First-principles data

KNdO$_2$ (space group R$\bar{3}$m) was studied in PBEsol, with the gap widened to HSE06's (remark: 4f levels left out), where its high-frequency dielectric constant with the band gap corrected to the HSE06 value equals 3.4 and its total (electronic + ionic) dielectric constant with the gap shifted to that of HSE06 equals 19.8.